Computed values

* LaSi3N5 [P212121], (010) face, top layer N, then Si, from the bulk band edges: HSE06 surface electron affinity 1.16 eV
* C12H14N2NiO4 [C2/c], (10-1) surface, ending in half a plane of H over 0.5 H (out of C2H), half a plane of H, half a plane of N, half a plane of C, half a plane of CH, half a plane of H, half a plane of H, H, H, half a plane of CH, half a plane of C, half a plane of N, half a plane of H, C2H0.5 (out of C2H), O, half a plane of H and O, from the bulk band edges: HSE06 surface electron affinity 2.60 eV
* wurtz-stannite Cu2MnSiSe4, (120) face, top layer CuSe, then MnSe and Se, from the bulk band edges: r2SCAN surface electron affinity 3.76 eV
* SiN2 [Pa-3], (201) face, top layer N, then N and 2 Si, from the bulk band edges: r2SCAN surface electron affinity 1.17 eV
* Ag2HgSnS4 [I-42m], (101) face, top layer half a layer of Hg, then S, from the bulk band edges: HSE06 surface electron affinity 5.08 eV
* LiAuC2 [P-6m2], (11-20) face, 9.4 Å thick: HISS+SOC surface electron affinity 4.53 eV
* Ba2Al2S5 [C2/c], (110) surface, ending in S over Ba, from the bulk band edges: r²SCAN+rVV10 surface electron affinity 1.96 eV
* BaVSi2O7 [I4/m], (103) surface, ending in O over O, O and BaSiO, from the bulk band edges: HSE06 surface electron affinity 3.25 eV